Calculated properties

HISS run on Ba2AgCu [R3m] finished: calculated E_gap = 0.00 eV
r2SCAN run on Sn4As3Se [I4/mmm] finished: mass per unit volume = 6.59 g/cm^3, signed distance to the hull of all other phases (positive above) = 51 meV atom⁻¹, cohesive energy = 3.14 eV per atom, total density of states (TDOS) at E_F = 0.33 per eV per atom
r2SCAN run on RuRh2In4 [I4/mmm] finished: per-atom electron population of the occupied Ru(4d) states = 7.6, Ru 4d-band center vs. E_F (occupied states) = -2.06 eV, per-atom electron population of the occupied Rh(4d) states = 8.5, Rh 4d-band center vs. E_F (occupied states) = -2.41 eV, per-atom electron population of the occupied In(5s) states = 1.0, In 5s-band center vs. E_F (occupied states) = -6.54 eV
r2SCAN run on K2Ca4USi4O16 [P-1] finished: electron effective mass for density of states calculations = 32 m_e, effective density of states for electrons at room temperature = 4.5e+21 cm⁻³, gap to the next-higher conduction band = 0.37 eV, m_h = 2.3 m_e, hole DOS effective mass = 3.3 m_e, hole effective density of states (Nv) at room temperature = 1.5e+20 cm⁻³
r²SCAN+rVV10 shifted to the HSE06 gap run on C30H44P2PtS2 [P-1] finished: n (λ = 589 nm, E at 24° to b) = 1.69, index of refraction at 589 nm for light polarized 47° from the c-axis = 1.80, refractive index at 589 nm for light polarized at 36° to a = 2.23
HSE06 run on monoclinic HfO2 [P21/c], Mg on Hf's site next to Zr on Hf's site (remark: shallow levels aren't counted) finished: min. stable charge state = -2 e
r2SCAN run on KZn(BH4)Cl2 [P21/m] finished: calculated direct band gap = 5.71 eV
r2SCAN run on Ca2Au9Bi [R-3m] finished: ε_2^inter(0.5 eV) = 56, ε_2^inter(0.75 eV) = 40, ε_2^inter(1 eV) = 41, ε_2^inter(1.25 eV) = 50, ε_2^inter(1.5 eV) = 30, ε_2^inter(2 eV) = 18
r2SCAN run on Zr4SiC2Sb [P-6m2] finished: density of states at the Fermi level with spin-orbit coupling = 0.47 per eV per atom
r2SCAN run on CaLaPd5Ge2 [P4/mmm] finished: mean atomic volume = 18.7 Å³/atom
HSE06 run on InAl4As4Sb [I-4m2] finished: mean atomic volume = 25.1 Å³/atom
r2SCAN run on ZnSc8Ti9N18 [C2/m] finished: mass per unit volume = 4.99 g/cm^3, signed distance to the hull of all other phases (positive above) = 19 meV atom⁻¹, cohesive energy = 6.44 eV per atom, total density of states (TDOS) at E_F = 0.30 per eV per atom
r²SCAN+rVV10 run on La3TiSb5 [P63/mcm] finished: mean Bader basin volume V_Bader of La = 22.8 Å³, mean Bader basin volume V_Bader of Ti = 12.1 Å³, mean Bader basin volume V_Bader of Sb = 33.6 Å³
r²SCAN+rVV10 with HSE06 band edges run on B1 MgO(100) on orthorhombic Rh2S3(100) finished: valence-band offset (film minus the substrate) = -1.87 eV, conduction-band offset (film minus the substrate) = 3.68 eV
r²SCAN+rVV10 run on Ag2Pb3Br8 [C2/m] finished: b-axis hole effective mass = 1.3 m_e, hole effective mass m_h* at 12° from the (001) normal = 1.8 m_e, effective mass of holes at 12° to the a-axis = 2.5 m_e
r2SCAN run on PtGe3 [Cmcm] finished: magnetization M = 0.00 μB per atom